Gd4GaSbS9 (Aea2) / vdW-DF3-opt2 / unit cell volume: 2638 Å³ / number of formula units Z: 8
Al$_2$CO (P$\bar{4}$m2) / DFT-LDA / volume of the unit cell (Z = 1): 43.61 Å³
ordered TiNiGe$_{0.5}$Si$_{0.5}$ (P$\bar{4}$m2) / r2SCAN meta-GGA / cell volume: 86.82 Å³ / number of atoms in the cell: 6
In$_2$V$_2$O$_7$ (C2/m) / HSE06 hybrid DFT / unit-cell volume: 291.7 Å³ / number of formula units Z: 2 / volume per atom: 13.26 Å³